- orthorhombic VCo3Se2S2 (space group Cmm2, No. 35): r²SCAN and HSE06 electronic part of the relative permittivity (ε_el) 13.3, ε_0 − ε_∞ 0.43, real part of the refractive index 3.65, n_max − n_min 0.994, below-bandgap Fresnel reflectance 0.325, electronic polarizability volume 30.1 Å³ per formula unit
- Cs2DyCl5 (space group Pnma): HSE06 electronic part of the relative permittivity (ε_el) 2.69, real part of the refractive index 1.64, n_max − n_min 0.014, below-bandgap Fresnel reflectance 0.059, electronic polarizability volume 22.5 Å³ per formula unit